Cd1 Cl5 K2 Rb1 (Immm, orthorhombic)
functional: r2SCAN+rVV10
average atomic basin volume of rubidium from Bader analysis: 30.7 Å^3
average atomic basin volume of potassium from Bader analysis: 21.4 Å^3
average atomic basin volume of cadmium from Bader analysis: 15.1 Å^3
average atomic basin volume of chlorine from Bader analysis: 34.2 Å^3

monoclinic AlB$_2$CoO$_6$(20$\bar{1}$) (P2/c), nonmagnetic calculation
functional: r²SCAN
remark: may be polar
surface formation energy: 1.85 J/m²

orthorhombic N$_2$SiZn
functional: r2SCAN with HSE06 band edges
p-type limit of E$_F$ − E$_V$: 1.45 eV
n-type doping limit below the CBM: 0.75 eV

cubic iron gallium germanide (Fe$_3$Ga$_3$Ge$_4$) (Im$\bar{3}$m), double counting: fixed, bands: pbesol, kelvin: 600
functional: PBEsol+DMFT at 600 K with a fixed double counting
relative DMFT spectral weight of the magnetic ions at the poorer gap edge (taken as 0 for no gap or a gap set by a wide band): 0.00 %